When BeCo on AlGaN2(0001) is calculated with r²SCAN, the interface energy is 0.85 J/m2. When NaAg2AlCl6 (R3) (+2.4% biaxial strain in the (10-10) plane) is calculated with HSE06, the computed minimum vertical band gap is 4.255 eV. When the point defect Cr(Al) in amorphous Al0.25Si0.125O0.625 (mean over sites) is calculated with HSE06 (remark: this method missed its lab check; a learned potential made the glass; HSE06 spreads holes too much in silica; often inside a band), the vertical defect level above E_v, charge state 0 to +1 is 0.03 eV and the vertical transition level (0 → +1), depth below the conduction band minimum is 5.71 eV. We ran r²SCAN on InZnIr2Co2Zr2 (P-4m2, No. 115) and found that its heat of formation is -0.51 eV atom⁻¹. We ran r2SCAN+rVV10 on niobium ditelluride (P-6m2, No. 187) and found that its bare plasma frequency ω_pl is 1.49 eV, its √⟨v_F²⟩ is 2.33 ×10⁵ m/s, its resistivity–mean free path product (ρλ) is 55.0 ×10⁻¹⁶ Ω m², its lowest free-carrier plasma energy is 0.26 eV, its ħω_p (max) is 1.82 eV and its ρλ product along the best axis is 37.1 ×10⁻¹⁶ Ω m². When PuMg2K3Cl9 (C2/m, No. 12) is calculated with HSE06, the computed band gap is 1.24 eV. We ran r²SCAN on Y4AsP2Se (P2/m) (+0.75% biaxial strain in the (001) plane) and found that its minimum optical phonon frequency ω_min at the Γ point (imaginary modes negative) is 103.8 cm^-1. We ran r²SCAN on Ti2Nb4Mo3 (P-3m1) and found that its atomic volume is 16.8 Å³ per atom. We ran r²SCAN on monoclinic magnesium tungstate and found that its root-mean-square displacement of Mg along one axis at 0 K is 0.051 angstrom, its root-mean-square displacement of W along one axis at 0 K is 0.027 angstrom and its root-mean-square displacement of O along one axis at 0 K is 0.053 angstrom. When scandium aluminate (P21/m, No. 11) is calculated with HSE06+BSE, the binding energy of the first direct exciton is 1.339 eV, the lowest bright exciton energy is 5.743 eV and the n(589 nm) with excitonic effects is 1.926. We ran r2SCAN with spin–orbit coupling on In2Cu2SiS6 (Cc, No. 9) (remark: The undoped crystal's own electrons and holes change the coefficient by 10 μV/K or more up to 10¹⁸ per cm³ at 600 K and up to 10¹⁹ at 900 K, and the second set's often at heavier doping and lower temperature too. Those values, of which some even have their sign reversed, hang on the gap, and on giving electrons and holes the same relaxation time. r2SCAN usually makes a gap too narrow. HSE06 gives these bands a gap of 1.69 eV) and found that its number density of carriers of each sign without doping at 600 K is 3.3e+16 cm⁻³ and its number density of carriers of each sign without doping at 900 K is 8.7e+17 cm⁻³. When the (110) surface of GaZn2O2N (Cmc21, No. 36) (ZnGaON termination above ZnGaON, from the bulk band edges) is calculated with r²SCAN, the surface EA is 4.64 eV. When CaLaCuSe3 (Cmcm) is calculated with r2SCAN+rVV10, the heat of formation is -1.76 eV atom⁻¹. When Ti3B2O (C2/m, No. 12) is calculated with r2SCAN+D3(BJ)-ATM, the heat of formation is -1.37 eV atom⁻¹. When Hf3CP2 (P-3m1, No. 164) is calculated with r²SCAN, the bare plasma frequency ω_pl is 5.08 eV, the √⟨v_F²⟩ is 7.25 ×10⁵ m/s, the resistivity–mean free path product (ρλ) is 14.5 ×10⁻¹⁶ Ω m², the lowest free-carrier plasma energy is 4.76 eV, the ħω_p (max) is 5.23 eV and the ρλ product along the best axis is 14.0 ×10⁻¹⁶ Ω m². When Y2Ge2O7 (C2/m) is calculated with r²SCAN (remark: doubtful: two programs disagree under PBEsol), the minimum optical phonon frequency ω_min at the Γ point (imaginary modes negative) is 41.29 cm^-1.